Computed values

- TaNbC<sub>2</sub> (space group Pmmn, #59): LDA unit-cell volume (8 atoms) 85.99 Å³
- PbHgSn2Se4 (space group Cccm): PET-OMAD-S (machine-learned potential) unit-cell volume 828.2 Å³, number of atoms in the cell 32, volume per atom 25.88 Å³
- B<sub>3</sub>AlN<sub>2</sub>As<sub>2</sub> (space group Cm, #8): HSE06 unit-cell volume (16 atoms) 174.1 Å³, volume per atom 10.88 Å³
- Dy<sub>5</sub>Ni<sub>2</sub>Sb (space group I4/mcm, #140): r2SCAN+rVV10 unit-cell volume (32 atoms) 753.9 Å³